We ran HSE06 hybrid DFT on Mg$_{2}$O$_{8}$W$_{3}$ (P6$_{3}$mc) and found that its computed direct gap E$_{g}$^dir is 3.09 eV and its computed SOC-corrected band gap is 2.96 eV.
When PdS$_{3}$Si (Pmma) is calculated with HSE06 hybrid DFT, the computed direct gap E$_{g}$^dir is 1.70 eV.
We ran r2SCAN meta-GGA on Cs2PbCdO4 (I-4) and found that its computed direct gap E$_{g}$^dir is 1.46 eV and its computed SOC-corrected band gap is 1.47 eV.
We ran HSE06 hybrid DFT on Rb2LaPuTe4 (P2/m) and found that its computed direct gap E$_{g}$^dir is 1.79 eV.